Computed values

[DFT-r2SCAN] LiRuAs (space group P4/nmm, #129): room-temperature resistivity = 23.3 μΩ cm
[DFT-r2SCAN] Zr₂NiRh₅B (space group I4mm, #107): average volume per atom = 14.0 Å³/atom
[DFT-PBEsol] Pb₃ZrTi₂O₉ (space group Pm, #6), ε_[001] = +1.6%, uniaxial: cell length a = 5.759 Å, lattice constant b = 3.948 Å, lattice parameter c = 9.080 Å, D_calc = 7.934 g/cm³, average nearest-neighbor distance ⟨d_NN⟩ = 2.017 Å, minimum first-shell distance around Ti = 1.749 Å
[PET-MAD-S 1.6 (machine-learned potential)] LaN2 (space group Fm-3m): average volume per atom = 15.9 Å³/atom
[revPBE] gamma-titanium aluminide (space group P4/mmm, #123), (001)-plane biaxial strain: +1.5% (remark: without LO-TO splitting): highest Γ-point phonon frequency = 301 cm^-1
[DFT (LDA)] Ru4Al3Si (space group Im-3m): D(E) averaged from about 0.4 eV below to about 0.4 eV above E_F = 0.565 states/eV per atom, G_VRH = 128.0 GPa, VRH-averaged elastic modulus E = 327.9 GPa, maximum zone-centre vibrational frequency of the computational cell = 383.7 cm^-1, mixing energy relative to RuAl and RuSi in the Pm3̄m structure = -40.72 meV/atom, Poisson's ratio (Voigt–Reuss–Hill average) = 0.281
[DFT-PBE] Heusler Au₂MnIn: maximum local magnetic moment = 3.99 μ_B, J_s = 0.64 T, abs((N_↑ − N_↓)/(N_↑ + N_↓)) at E_F = 34 %, ferromagnetic stabilization energy relative to the lowest competing magnetic order = 36 meV per magnetic atom
[DFT-r2SCAN] LuZn₂ (space group Imma, #74): ΔH_f = -0.42 eV atom⁻¹